DFT results

r2SCAN+rVV10 with HSE06 band edges run on hafnium oxide (100) (Pca2₁) covered by tantalum triselenide (001) (P2₁/m), fit 2 (remark: this method failed a lab check: a barrier's change between two metals on one substrate) finished: Ec − EF at the interface = 2.62 eV, EF − Ev at the interface = 3.42 eV
r2SCAN+rVV10 with HSE06 band edges run on cadmium selenide (112̄0) (P6₃mc) covered by hafnium monosilicide (001) (Pnma) (remark: this method failed a lab check: a barrier's change between two metals on one substrate) finished: Ec − EF at the interface = -0.19 eV, EF − Ev at the interface = 1.65 eV
r2SCAN+rVV10 with HSE06 band edges run on palladium(111) coating on brookite-structured titanium dioxide (110) finished: Ec − EF at the interface = 0.81 eV; vs lab value: Pd on TiO2: Schottky barrier for electrons = 0.67 eV (initial value in air, before hydrogen exposure)
r2SCAN+rVV10 with HSE06 band edges run on zinc(0001) coating on lithium oxide (110) finished: Ec − EF at the interface = 3.53 eV
r2SCAN+rVV10 with HSE06 band edges run on P-6m2 LiPd(10-10) on Pm-3m KMgH3(110) (remark: this method failed a lab check: a barrier's change between two metals on one substrate) finished: Ec − EF at the interface = 1.00 eV, EF − Ev at the interface = 2.61 eV
r2SCAN with HSE06 band edges run on Zr₃Ir deposited on aluminum phosphide (001) (remark: this method failed its lab check) finished: Ec − EF at the interface = 0.43 eV, EF − Ev at the interface = 1.83 eV
r2SCAN+rVV10 with HSE06 band edges run on rhodium trifluoride (011̄2) (R3̄c) covered by SrAg₅(112̄1) (P6/mmm) (remark: this method failed a lab check: a barrier's change between two metals on one substrate) finished: Ec − EF at the interface = 1.59 eV, EF − Ev at the interface = 1.61 eV
r2SCAN+rVV10 with HSE06 band edges run on zinc tin phosphide (110) (I4̄2d) covered by lanthanum tristannide (110) (Pm3̄m) (remark: this method failed a lab check: a barrier's change between two metals on one substrate) finished: Ec − EF at the interface = 0.85 eV, EF − Ev at the interface = 0.87 eV